Computed values

| Formula | Symmetry | Functional | Result |
|---|---|---|---|
| TiNi2Be | Fm-3m | PBE | cell volume V 182.7 Å³; number of atoms in the cell 16 |
| K2NbI4F2 | I4/mmm | r2SCAN+rVV10 | unit-cell volume (18 atoms) 590.0 Å³ |
| BaSr2 | Cmcm | r2SCAN | unit cell volume (Z = 4) 720.2 Å³ |
| La2Zn3Ge | Pmm2 | r2SCAN | unit cell volume 140.7 Å³; number of atoms in the cell 6 |